Calculated properties

compound & symmetry & system & theory & result \\
\hline
TiCu7Al5 & Imm2 & - & r2SCAN & convex hull distance ΔE$_{hull}$ 33 meV atom⁻¹; cohesive energy of the solid 4.10 eV atom⁻¹; D(E$_{F}$) 0.31 per eV per atom; bare electronic specific heat coefficient γ 9.6 mJ/(mol K²); ρ 6.05 g/cc \\
Cu$_{8}$O$_{7}$ (copper oxide) & I$\bar{4}$m2 & - & r2SCAN & constant-volume heat capacity at 50 K 63 J/(mol K); constant-volume heat capacity at 100 K 142 J/(mol K); constant-volume heat capacity at 200 K 248 J/(mol K); constant-volume heat capacity at 298 K 302 J/(mol K); constant-volume heat capacity at 600 K 352 J/(mol K); constant-volume heat capacity at 1000 K 366 J/(mol K) \\
ZrPdGe (zirconium palladium germanide) & Pnma & - & r2SCAN & phonon entropy at 50 K 7.5 J/(mol K); phonon entropy at 100 K 30.9 J/(mol K); phonon entropy at 200 K 71.1 J/(mol K); phonon entropy at 298 K 98.4 J/(mol K); phonon entropy at 600 K 149.1 J/(mol K); phonon entropy at 1000 K 187.2 J/(mol K) \\
Fe2CoPdN & P4/mmm & - & r2SCAN & convex hull distance ΔE$_{hull}$ 31 meV atom⁻¹; cohesive energy of the solid 4.73 eV atom⁻¹; D(E$_{F}$) 0.53 per eV per atom; bare electronic specific heat coefficient γ 6.25 mJ/(mol K²); ρ 8.59 g/cc \\
InCuSTe & I2$_{1}$2$_{1}$2$_{1}$ & - & PET-OMAD-S (machine-learned potential) & lowest ω$_{opt}$(Γ) (< 0 if imaginary) 51.80 cm-1; mean linear expansion coefficient α at 300 K 7.512 ×10⁻⁶ K⁻¹; mode-averaged Grüneisen parameter at T = 300 K 0.830; Cp (300 K) 95.12 J/(mol K); entropy at 298.15 K 157.60 J/(mol K) \\
IrCo4 & C2/m & -0.8% uniaxial strain along [100] & PBEsol+DMFT & electronic heat capacity coefficient 50.30 mJ/(mol K²) \\
intermetallic Co$_{4}$AgIr & P4/mmm & - & PBEsol+DMFT & electronic heat capacity coefficient 101.58 mJ/(mol K²) \\
La$_{3}$NS$_{3}$ & Pnma & - & r2SCAN & constant-volume heat capacity at 50 K 46.9 J/(mol K); constant-volume heat capacity at 100 K 101.5 J/(mol K); constant-volume heat capacity at 200 K 145.6 J/(mol K); constant-volume heat capacity at 298 K 159.6 J/(mol K); constant-volume heat capacity at 600 K 170.8 J/(mol K); constant-volume heat capacity at 1000 K 172.9 J/(mol K) \\
Mn$_{3}$PSe$_{8}$ & R$\bar{3}$m & - & r2SCAN+rVV10 & phonon entropy at 50 K 37 J/(mol K); phonon entropy at 100 K 126 J/(mol K); phonon entropy at 200 K 281 J/(mol K); phonon entropy at 298 K 389 J/(mol K); phonon entropy at 600 K 590 J/(mol K); phonon entropy at 1000 K 742 J/(mol K) \\
K$_{4}$LiPa$_{3}$S$_{8}$ (potassium lithium protactinium sulfide) & R$\bar{3}$m & - & r2SCAN+rVV10 & convex hull distance ΔE$_{hull}$ 44 meV atom⁻¹; cohesive energy of the solid 4.91 eV atom⁻¹; D(E$_{F}$) 0.40 per eV per atom; bare electronic specific heat coefficient γ 14.9 mJ/(mol K²); ρ 4.48 g/cc; formation energy with SOC -1.749 eV atom⁻¹ \\
YAgIn & Pnma & - & r2SCAN & convex hull distance ΔE$_{hull}$ 14 meV atom⁻¹; cohesive energy of the solid 3.63 eV atom⁻¹; D(E$_{F}$) 0.45 per eV per atom; bare electronic specific heat coefficient γ 3.15 mJ/(mol K²); ρ 7.32 g/cc \\
orthorhombic TiY$_{2}$O$_{5}$ & Pnma & - & r2SCAN & constant-volume heat capacity at 50 K 16.8 J/(mol K); constant-volume heat capacity at 100 K 58.4 J/(mol K); constant-volume heat capacity at 200 K 121.6 J/(mol K); constant-volume heat capacity at 298 K 153.6 J/(mol K); constant-volume heat capacity at 600 K 184.8 J/(mol K); constant-volume heat capacity at 1000 K 194.4 J/(mol K) \\
intermetallic La$_{4}$Mg$_{5}$Co$_{2}$ & P2/m & - & r2SCAN & convex hull distance ΔE$_{hull}$ 140 meV atom⁻¹; cohesive energy of the solid 3.05 eV atom⁻¹; D(E$_{F}$) 0.76 per eV per atom; bare electronic specific heat coefficient γ 19.7 mJ/(mol K²); ρ 4.45 g/cc \\
intermetallic W$_{2}$Co$_{3}$Ni$_{3}$(10$\bar{1}$0) slab & R32 & 3.9 Å film & PBEsol+DMFT & electronic heat capacity coefficient 68.416 mJ/(mol K²) \\
La$_{3}$NiAl$_{3}$Ge$_{2}$ (lanthanum nickel aluminum germanide) & P$\bar{6}$2m & - & r2SCAN & convex hull distance ΔE$_{hull}$ 87 meV atom⁻¹; cohesive energy of the solid 4.59 eV atom⁻¹; D(E$_{F}$) 0.45 per eV per atom; bare electronic specific heat coefficient γ 9.45 mJ/(mol K²); ρ 5.81 g/cc \\
La3PtCu & C2/m & - & r2SCAN & convex hull distance ΔE$_{hull}$ 70 meV atom⁻¹; cohesive energy of the solid 4.83 eV atom⁻¹; D(E$_{F}$) 0.86 per eV per atom; bare electronic specific heat coefficient γ 10.20 mJ/(mol K²); ρ 7.84 g/cc; formation energy with SOC -0.543 eV atom⁻¹ \\
Hf2N2O & I4/mmm & - & r2SCAN & lowest ω$_{opt}$(Γ) (< 0 if imaginary) 172.3 cm-1; mean linear expansion coefficient α at 300 K 0.739 ×10⁻⁶ K⁻¹; mode-averaged Grüneisen parameter at T = 300 K 0.212; Cp (300 K) 93.05 J/(mol K); entropy at 298.15 K 103.25 J/(mol K) \\
Co2Al2Si & P-3m1 & - & PBEsol+DMFT & electronic heat capacity coefficient 8.840 mJ/(mol K²) \\
ScSbO4 & Cmmm & - & r2SCAN & phonon entropy at 50 K 3.6 J/(mol K); phonon entropy at 100 K 18.0 J/(mol K); phonon entropy at 200 K 58.8 J/(mol K); phonon entropy at 298 K 97.8 J/(mol K); phonon entropy at 600 K 185.4 J/(mol K); phonon entropy at 1000 K 257.4 J/(mol K) \\
intermetallic La$_{2}$Ni$_{8}$RhAl & Cmmm & - & r2SCAN & convex hull distance ΔE$_{hull}$ 51 meV atom⁻¹; cohesive energy of the solid 4.86 eV atom⁻¹; D(E$_{F}$) 0.70 per eV per atom; bare electronic specific heat coefficient γ 19.9 mJ/(mol K²); ρ 8.27 g/cc \\
Y$_{2}$CoSi$_{2}$ (yttrium cobalt silicide) & C2/m & - & PBEsol+DMFT & electronic heat capacity coefficient 14.770 mJ/(mol K²) \\
intermetallic Y$_{2}$NiGa$_{3}$ & P3m1 & - & r2SCAN & convex hull distance ΔE$_{hull}$ 44 meV atom⁻¹; cohesive energy of the solid 4.26 eV atom⁻¹; D(E$_{F}$) 0.37 per eV per atom; bare electronic specific heat coefficient γ 5.16 mJ/(mol K²); ρ 6.28 g/cc \\
digallium pentatelluride (Ga$_{2}$Te$_{5}$) & I4/m & - & PBEsol & entropy at 298.15 K 310.73 J/(mol K) \\
intermetallic MnAu & P4/mmm & - & r2SCAN & convex hull distance ΔE$_{hull}$ 0.0 meV atom⁻¹; cohesive energy of the solid 3.67 eV atom⁻¹; D(E$_{F}$) 0.34 per eV per atom; bare electronic specific heat coefficient γ 1.62 mJ/(mol K²); ρ 12.72 g/cc; formation energy with SOC -0.362 eV atom⁻¹ \\